Simulation summary

Si6CSn3Ge2 (space group C2, #5) by DFT-LDA (remark: doubtful: it includes the strain energy of another functional's geometry) => energy of mixing from Si6CGe5 and Si6CSn5 in the C2 structure 51.33 meV/atom